DFT results

tetragonal Mg13Tm2Ni4Pb4 (space group I-42m) | GGA-PBE | volume of the unit cell (46 atoms) 1007 Å³
TaV3Mo4 (space group Pmmm) | PET-OMat-S (machine-learned potential) | volume of the unit cell 121.0 Å³ | number of atoms in the cell 8
cubic Sn3P4 (space group P-43m) | r2SCAN+rVV10 | volume of the unit cell 173.9 Å³ | number of atoms in the cell 7
Sr2MoRhO6 (space group R-3) | GGA-PBEsol | volume of the unit cell (hexagonal axes, 30 atoms) 366.4 Å³
tetragonal CaLa3In4 (space group I4mm) | GGA-PBE | volume of the unit cell (Z = 2) 488.4 Å³ | volume per atom 30.53 Å³
CuAlSnS4 (space group I-4) | MACE-MPA-0 (machine-learned potential) | volume of the unit cell 311.5 Å³ | number of atoms in the cell 14 | volume per atom 22.25 Å³
orthorhombic La2Ni2Zn (space group Immm) | r2SCAN+rVV10 | volume of the unit cell 200.0 Å³ | number of formula units Z 2
tetragonal LaAgPb2 (space group P4/nmm) | PET-OMAD-S (machine-learned potential) | volume of the unit cell 213.7 Å³ | number of atoms in the cell 8 | volume per atom 26.72 Å³